We ran DFT-r2SCAN on Zr2Ti3Si4 in P21/c and found that its states at the Fermi level is 0.56 per eV per atom.
When C₁₆H₁₂FeN₈ in C2/c, no. 15 is calculated with r2SCAN+rVV10 shifted to the HSE06 gap, the calculated onset above band gap is 0.02 eV, the onset of direct absorption at 10 per μm is 3.14 eV, the direct absorption at 589 nm is 0.00 per μm and the efficiency of an ideal solar cell 0.5 μm thick by direct absorption is 7.6 %.
When Ag₂ScInO₄ in P-3m1, no. 164 is calculated with DFT-r2SCAN, the vibrational free energy (50 K) is 55 meV/atom, the vibrational free energy (100 K) is 52 meV/atom, the vibrational free energy (200 K) is 39 meV/atom, the vibrational free energy (298 K) is 17 meV/atom, the vibrational free energy (600 K) is -87 meV/atom and the vibrational free energy (1000 K) is -282 meV/atom.
When Sr₂ZnSn₂OS₆ in P-42₁m, no. 113 is calculated with r2SCANh, the formation energy is -1.43 eV/atom.
When IrGe in P6₃/mmc, no. 194 is calculated with DFT-r2SCAN, the mean Bader charge (Ir) is -0.62 e and the mean Bader charge (Ge) is 0.62 e.
We ran r2SCAN+rVV10 on CaLa₂Te₄ in I-42d, no. 122 (calculated at 300 K) and found that its lattice thermal conductivity (a) is 0.97 W/(m K), its lattice thermal conductivity (b) is 0.97 W/(m K) and its lattice thermal conductivity (c) is 1.0 W/(m K).
When KYMgSe₃ in Cmcm, no. 63 is calculated with r2SCAN+rVV10, the calculated least direct gap is 2.87 eV.
We ran r2SCAN+rVV10 on C2HAgN4O2 in P21/c and found that its hole density of states mass is 7.6 m_e, its effective density of valence states at 300 K is 5.2e+20 per cm³ and its distance to the next valence band is 0.00 eV.
When Sr₂Mg₄GaSn₃ in P-4m2, no. 115 is calculated with DFT-r2SCAN, the states at the Fermi level per eV per atom of its element (Sr 4d) is 0.26, the states at the Fermi level per eV per atom of its element (Ga 4s) is 0.16, the states at the Fermi level per eV per atom of its element (Ga 4p) is 0.44, the states at the Fermi level per eV per atom of its element (Sn 5s) is 0.021 and the states at the Fermi level per eV per atom of its element (Sn 5p) is 0.59.
When C₇H₁₀B₂O₅ in P-1, no. 2 is calculated with r2SCAN+rVV10, the mean electron effective mass is 4.60 m_e.
When F on Se's site in SiAs4Se8 in F-43m (site 16e at 0.12 0.12 0.12, in the growth that favours it most) is calculated with r2SCAN+rVV10 with HSE06 band edges, the formation energy with Fermi level at valence band top (charge +1) is -0.01 eV and the formation energy with Fermi level at valence band top (charge -1) is 1.85 eV.
When V₂Rh₃Pd₃ in Pmmm, no. 47 is calculated with r2SCAN + SOC, the magnetic anisotropy constant is 0.15 MJ/m³ and the magnetic anisotropy energy is 0.034 meV per magnetic atom.